Simulation summary

According to DFT (r2SCAN), monoclinic Sr2Cu2Ga (C2/c, #15) has a density of states at the Fermi level of 0.56 per eV per atom.

According to DFT (r2SCAN), rhombohedral Ti2BiS (R-3m, #166) has a density of states at the Fermi level of 0.79 per eV per atom.

According to DFT (r2SCAN), Hf3Ti2In3 (P63/mcm) has a density of states at the Fermi level of 0.64 per eV per atom.

According to DFT (r2SCAN), orthorhombic Li4Gd3Pb4 (Immm, #71) has a density of states at the Fermi level of 0.22 per eV per atom.

At the DFT (r2SCAN) level, Zr2CS (R3m) shows a density of states at the Fermi level of 0.078 per eV per atom.

At the DFT (r2SCAN) level, cubic ScMgRh4 (F-43m, #216) shows a density of states at the Fermi level of 0.62 per eV per atom.

At the r2SCAN+rVV10 level, monoclinic Y2RhBi (P2_1/m, #11) shows a density of states at the Fermi level of 0.20 per eV per atom.

At the DFT (r2SCAN) level, Au2InGa3 (P-1) shows a density of states at the Fermi level of 0.32 per eV per atom.

At the DFT (r2SCAN) level, tetragonal Zn2Ga9Al (P4/mmm, #123) shows a density of states at the Fermi level of 0.38 per eV per atom.

At the DFT (r2SCAN) level, HfCuIn (Cmcm) shows a density of states at the Fermi level of 0.42 per eV per atom.

According to DFT (r2SCAN), hexagonal TcRu (P-6m2, #187) has a density of states at the Fermi level of 0.83 per eV per atom.

According to DFT (r2SCAN), tetragonal Pd4Ag3Sn (I4/mmm, #139) has a density of states at the Fermi level of 0.29 per eV per atom.

At the DFT (r2SCAN) level, tetragonal CuAgZn (P4/nmm, #129) shows a density of states at the Fermi level of 0.24 per eV per atom.

At the DFT (r2SCAN) level, monoclinic Pd4Pt5Cu2 (C2/m, #12) shows a density of states at the Fermi level of 1.18 per eV per atom.

According to DFT (r2SCAN), rhombohedral Ti4Ni3 (R-3, #148) has a density of states at the Fermi level of 0.79 per eV per atom.

According to DFT (r2SCAN), NaIr4S8 (Cm) has a density of states at the Fermi level of 0.30 per eV per atom.

At the DFT (r2SCAN) level, Mg2Zn3 (Cmce) shows a density of states at the Fermi level of 0.21 per eV per atom.

According to DFT (r2SCAN), Pd6Zn2B (Fm-3m) has a density of states at the Fermi level of 0.26 per eV per atom.

According to DFT (r2SCAN), orthorhombic Y3In4 (Immm, #71) has a density of states at the Fermi level of 0.50 per eV per atom.

At the DFT (r2SCAN) level, hexagonal Eu2PdSi3 (P6/mmm, #191) shows a density of states at the Fermi level of 0.75 per eV per atom.

According to DFT (r2SCAN), tetragonal Ca2NbPt3Ge4 (P-4m2, #115) has a density of states at the Fermi level of 0.38 per eV per atom.

According to DFT (r2SCAN), hexagonal Sc5Pt9Ge7 (P-6, #174) has a density of states at the Fermi level of 0.19 per eV per atom.

At the r2SCAN+rVV10 level, BaAg2ScSe4 (I222) shows a density of states at the Fermi level of 0.27 per eV per atom.

According to DFT (r2SCAN), tetragonal Sc2NbCo5B2 (P4/mbm, #127) has a density of states at the Fermi level of 0.33 per eV per atom.

At the DFT (r2SCAN) level, orthorhombic Cu7Ag (Cmmm, #65) shows a density of states at the Fermi level of 0.28 per eV per atom.

According to DFT (r2SCAN), tetragonal SrTiPt (P4/nmm, #129) has a density of states at the Fermi level of 0.85 per eV per atom.

According to DFT (r2SCAN), monoclinic Hf3Zr2TaN6 (C2/m, #12) has a density of states at the Fermi level of 0.33 per eV per atom.

At the DFT (r2SCAN) level, tetragonal ErNiB4 (I4/mmm, #139) shows a density of states at the Fermi level of 0.27 per eV per atom.

According to DFT (r2SCAN), orthorhombic YGe (Cmcm, #63) has a density of states at the Fermi level of 0.46 per eV per atom.

According to DFT (r2SCAN), cubic ScCoRuAl (F-43m, #216) has a density of states at the Fermi level of 0.92 per eV per atom.

At the DFT (r2SCAN) level, BaIr2In9 (P6/mmm) shows a density of states at the Fermi level of 0.16 per eV per atom.

According to DFT (r2SCAN), tetragonal Ni2CoGe (I4/mmm, #139) has a density of states at the Fermi level of 0.72 per eV per atom.